Task: estimate the MACE-MPA-0 (machine-learned potential) result for rhombohedral Mg7Se6Te in R3m, no. 160.
Answer: energy of formation -1.2 eV per atom

Q: What does DFT (r2SCAN) give for orthorhombic Al3Rh2Sr in Cmcm, no. 63?
A: The energy of formation is -0.8 eV per atom.

Q: What does DFT-PBE give for M-type hexaferrite Fe12SrO19?
A: The energy of formation is -1.4 eV per atom.

Q: What does MS2 give for cubic SnPtYLi in F-43m, no. 216?
A: The energy of formation is -1.0 eV per atom.

Task: estimate the DFT (r2SCAN) result for Sc3MnIr4 in P4/mmm.
Answer: energy of formation -0.9 eV per atom

Q: What does r2SCAN+rVV10 give for Fr2Rb3H5 in C2/m?
A: The energy of formation is -0.2 eV per atom.

Q: What does DFT-PBEsol give for TaVCN in Imm2?
A: The energy of formation is -0.7 eV per atom.

Task: estimate the DFT-PBEsol result for trigonal TaSiAs in P3112, no. 151.
Answer: energy of formation -0.3 eV per atom